Computed values

We ran SevenNet-l3i5 (machine-learned potential) on La2PbTiO6 in R-3, No. 148 and found that its volume of the unit cell (hexagonal axes, 30 atoms) is 463.7 Å³.
We ran r²SCAN+U on Li4CoFe3O8 in P1, No. 1 and found that its volume of the unit cell (Z = 1) is 175.7 Å³.
When nickel germanide in Pm-3m, No. 221 is calculated with GGA-PBE, the volume of the unit cell (2 atoms) is 26.39 Å³.
We ran GGA-PBEsol on WAl2OF5 in I4mm, No. 107 and found that its volume of the unit cell is 300.9 Å³ and its number of atoms in the cell is 18.
We ran r²SCAN on Ca2PtGe3 in Pmm2, No. 25 and found that its volume of the unit cell is 134.2 Å³ and its number of formula units Z is 1.
We ran SevenNet-l3i5 (machine-learned potential) on magnesium oxide in R3m, No. 160 and found that its volume of the unit cell (hexagonal axes) is 295.0 Å³, its number of atoms in the cell is 24 and its volume per atom is 12.29 Å³.
When In14O15 in Cm, No. 8 is calculated with r²SCANh, the volume of the unit cell (Z = 2) is 1032 Å³ and the volume per atom is 17.80 Å³.
We ran SevenNet-0 (machine-learned potential) on Sr2LuPO6 in Fm-3m, No. 225 and found that its volume of the unit cell (Z = 4) is 484.9 Å³.
When RbScS2 in R-3m, No. 166 is calculated with WC, the volume of the unit cell (hexagonal axes, 12 atoms) is 282.4 Å³ and the volume per atom is 23.53 Å³.
We ran r²SCAN on Sc3CoRuGa4 in P-6, No. 174 and found that its volume of the unit cell is 147.2 Å³ and its number of atoms in the cell is 9.
We ran r²SCAN on hemimorphite (Zn4Si2O7(OH)2·H2O) and found that its volume of the unit cell is 459.6 Å³ and its number of formula units Z is 2.
When MnRh3Sb4 in Pm, No. 6 is calculated with r²SCAN+rVV10, the volume of the unit cell (Z = 1) is 154.7 Å³.
We ran r²SCAN+U on SrNi4O8 in R-3m, No. 166 and found that its volume of the unit cell (hexagonal axes, 39 atoms) is 498.4 Å³.
We ran HSE on Pt3GeS4 in Pmm2 and found that its volume of the unit cell (Z = 1) is 150.2 Å³.
We ran GGA-PBEsol on MnIr8 in I4/mmm and found that its volume of the unit cell is 247.6 Å³ and its number of formula units Z is 2.
We ran r²SCAN on tantalum monoboride in Cmcm, No. 63 and found that its volume of the unit cell (8 atoms) is 89.76 Å³.
When Cu3Au-type TaIr3 is calculated with r²SCAN, the volume of the unit cell (Z = 1) is 59.24 Å³.
We ran r²SCAN+rVV10 on CsRhO2 in P63/mmc, No. 194 and found that its volume of the unit cell is 116.8 Å³ and its number of formula units Z is 2.
When Ti4RuAlC2 in P-6m2, No. 187 is calculated with HSE, the volume of the unit cell (Z = 1) is 104.2 Å³.
When Nb3Te4S2 in C2/m, No. 12 is calculated with r²SCAN+rVV10, the volume of the unit cell is 446.2 Å³, the number of formula units Z is 2 and the volume per atom is 24.79 Å³.
When ScSbSe2Te in R3m, No. 160 is calculated with PET-OMat-S+D3(BJ) (machine-learned potential), the volume of the unit cell (hexagonal axes) is 390.4 Å³ and the number of formula units Z is 3.
We ran r²SCAN on Ti2NiBe3 in R-3m, No. 166 and found that its volume of the unit cell (hexagonal axes, Z = 3) is 203.4 Å³.
We ran r²SCAN+rVV10 on Ir2Te5 in Pbcn, No. 60 and found that its volume of the unit cell (Z = 4) is 673.7 Å³.
We ran MACE-MPA-0 (machine-learned potential) on titanium nitride in P63/mmc, No. 194 and found that its volume of the unit cell is 39.43 Å³ and its number of formula units Z is 2.